Calculated properties

a (203̄)-oriented SbAs₃Te₆ surface (P2₁/m, no. 11) was studied in r²SCAN+rVV10, where its surface energy γ equals 0.23 J/m2.

a (211)-oriented chalcopyrite BeGeP₂ surface was studied in r²SCAN+rVV10, where its surface energy γ equals 1.38 J/m2.

Within r²SCAN, a (001)-oriented CrMn₂O₄ surface (C2/c, no. 15) (remark: may be polar) is found to have a surface energy γ of 1.34 J/m2.

Within r²SCAN, a (011)-oriented WKSbO₆ surface (Ima2, no. 46) is found to have a surface energy γ of 0.81 J/m2.

Within r²SCAN, a (011̄3)-oriented Th₂KTe₂Se surface (P3̄m1, no. 164) is found to have a surface energy γ of 0.51 J/m2.

a (101̄2)-oriented CoMn₃Ge₂ surface (P6̄m2, no. 187) was studied in r²SCAN, where its surface energy γ equals 1.12 J/m2.

The (010) surface of NiIn8Se6 (Pnnm) (no spin) was studied in r²SCAN+rVV10, where its surface energy γ equals 0.52 J/m2.

a (112̄)-oriented Rh₂Er₅O₁₂ surface (C2/m, no. 12) was studied in r²SCAN, where its surface energy γ equals 1.09 J/m2.

Within GGA-PBEsol, a (001)-oriented Rh₂Ta surface (Cmcm, no. 63) (d_slab = 5.8 Å) is found to have a surface energy γ of 2.86 J/m2.

a (210)-oriented cubic perovskite TiBaO₃ surface was studied in r²SCAN+rVV10, where its surface energy γ equals 1.37 J/m2.

Within r²SCAN, a (001)-oriented V₄LaSr₇O₁₆ surface (P4mm, no. 99) is found to have a surface energy γ of 0.76 J/m2.

a (111)-oriented Zn₂Ni₆C surface (Fm3̄m, no. 225) (d_slab = 8.3 Å) was studied in GGA-PBEsol, where its surface energy γ equals 2.22 J/m2.

Within r²SCAN, a (110)-oriented type-I clathrate Ag₃Ba₄Si₂₀ surface is found to have a surface energy γ of 0.86 J/m2.

Within r²SCAN+U, a (403̄)-oriented Ni₄CuO₅ surface (C2/m, no. 12) is found to have a surface energy γ of 1.04 J/m2.

Within PET-OMat-S (machine-learned potential), a (100)-oriented Ni₇Pd₃ surface (C2/m, no. 12) (d_slab = 6.4 Å) is found to have a surface energy γ of 1.95 J/m2.

Within r²SCAN, a (201)-oriented In₂CuBa₈ surface (C2/m, no. 12) (outermost layer Ba, subsurface Ba and Ba) is found to have a surface energy γ of 0.36 J/m2.